Simulation summary

FeMg2LaH8 in P-3m1, No. 164
functional: r²SCAN
unit cell volume: 109.6 Å³
number of atoms in the cell: 12
volume per atom: 9.130 Å³

PbSn4Se5 in C2/m
functional: r²SCAN
unit cell volume: 553.7 Å³
number of atoms in the cell: 20

TiMnRh2 in P4/mmm
functional: MACE-MPA-0 (machine-learned potential)
remark: not the ground state
unit cell volume (Z = 1): 57.71 Å³

zinc-blende GaSb in F-43m
functional: PET-OMAD-S (machine-learned potential)
unit cell volume (Z = 4): 228.1 Å³

Ti8Hg4Mg8O11 in R-3m, No. 166
functional: r²SCAN
unit cell volume (hexagonal axes, Z = 3): 1167 Å³

Na4Rb2KCsTe4 in I4mm, No. 107
functional: r²SCAN
unit cell volume: 906.9 Å³
number of formula units Z: 2

AuNa2KSe2 in Pnnm, No. 58
functional: r2SCAN50+SOC
unit cell volume: 320.5 Å³
number of atoms in the cell: 12
volume per atom: 26.71 Å³

Ag4LiSb in Cmmm, No. 65
functional: r²SCAN
unit cell volume: 217.7 Å³
number of formula units Z: 2